| compound | symmetry | functional | result |
|---|---|---|---|
| Mg2GaSn2 | Cmc2_1 | DFT (r2SCAN) | mean Bader charge (Mg) 1.47 e; mean Bader charge (Ga) -0.60 e; mean Bader charge (Sn) -1.17 e |
| SrHfPtAu2 | Pnma | DFT (r2SCAN) | net magnetic moment 0.00 μB per atom |
| Pd5Mg | P-62m | EAM (force field) | shear modulus (Hill average) 33.83 GPa; Young's modulus (Hill average) 94.53 GPa; elastic constant C11 188.4 GPa; elastic constant C12 131.2 GPa; elastic constant C13 119.2 GPa; elastic constant C33 276.4 GPa |
| VCr2PtN | P4/mmm | DFT (r2SCAN) | resistivity times mean free path along worst axis 13.0 ×10⁻¹⁶ Ω m² |